formula & space group & method & result \\
\hline
Zr$_{19}$TiSnSb$_{12}$N$_{3}$ & Cm & r²SCAN & unit-cell volume (72 atoms) 1488 Å³; volume per atom 20.67 Å³ \\
La$_{2}$Pd$_{21}$Si$_{6}$ & Fm-3m & r²SCAN & conventional cell volume 1829 Å³; number of formula units Z 4 \\
Al2TaVO8 & P2 & GGA-PBEsol & unit cell volume 115.6 Å³; number of atoms in the cell 12; volume per atom 9.631 Å³ \\
Zn$_{2}$SSe & I-42d & PET-OMat-S (machine-learned potential) & conventional cell volume 349.5 Å³; number of formula units Z 4 \\